r2SCAN meta-GGA gives YPdCuSi$_{2}$ (I-4m2, tetragonal) a colour CIELAB (L*) of 72, a colour CIELAB (a*) of 4, a colour CIELAB (b*) of 5 and a colour CIELAB (C*) of 6.
r2SCAN meta-GGA gives Hf$_{6}$Rh$_{5}$Ir (Immm, orthorhombic) a colour CIELAB (L*) of 68, a colour CIELAB (a*) of 17, a colour CIELAB (b*) of 8 and a colour CIELAB (C*) of 19.
r2SCAN meta-GGA predicts that RhPtSn$_{2}$ (P-3m1, trigonal) has a colour CIELAB (L*) of 79, a colour CIELAB (a*) of 5, a colour CIELAB (b*) of 6 and a colour CIELAB (C*) of 8.
r2SCAN meta-GGA predicts that Y$_{3}$RhGa$_{3}$ (C2/m, monoclinic) has a colour CIELAB (L*) of 75, a colour CIELAB (a*) of 0.00, a colour CIELAB (b*) of 6 and a colour CIELAB (C*) of 6.
r2SCAN meta-GGA gives Mg$_{2}$RhIrO$_{8}$ (Cmmm, orthorhombic) a colour CIELAB (L*) of 71, a colour CIELAB (a*) of 1, a colour CIELAB (b*) of 18 and a colour CIELAB (C*) of 18.
r2SCAN meta-GGA gives ScCoAl$_{3}$ (Pnma, orthorhombic) a colour CIELAB (L*) of 74, a colour CIELAB (a*) of -3, a colour CIELAB (b*) of -4 and a colour CIELAB (C*) of 5.
r2SCAN meta-GGA predicts that Ba4Cu3In (Pmm2) has a colour CIELAB (L*) of 78, a colour CIELAB (a*) of 0.00, a colour CIELAB (b*) of 15 and a colour CIELAB (C*) of 15.
r2SCAN meta-GGA predicts that Zr$_{4}$VFe$_{5}$ (P4/mmm, tetragonal) has a colour CIELAB (L*) of 78, a colour CIELAB (a*) of 1, a colour CIELAB (b*) of 3 and a colour CIELAB (C*) of 4.